First-principles data

SrLaGaS4 (P21/m), (010) surface, ending in S over SrLaGaS2 | r2SCAN+rVV10 | outer atoms move out from slab middle (S) -0.16 Å